1. rhombohedral RbSmSe2(10-14) grown on hexagonal MoTe2(0001): r²SCAN+rVV10 with HSE06 band edges (remark: 4f levels left out) valence offset (film less substrate) -0.02 eV, conduction offset (film less substrate) 1.29 eV
2. cubic Ag2O(110) grown on cubic Si(110): r²SCAN+rVV10 with HSE06 band edges valence offset (film less substrate) -0.58 eV, conduction offset (film less substrate) -0.66 eV
3. Immm RbO(011) on P63mc PbI2(0001) [4H polytype]: r²SCAN+rVV10 with HSE06 band edges valence offset (film less substrate) 2.11 eV
4. β-Mg2Si(110) grown on monoclinic ZrS3(001): r²SCAN+rVV10 with HSE06 band edges valence offset (film less substrate) 1.07 eV, conduction offset (film less substrate) -0.36 eV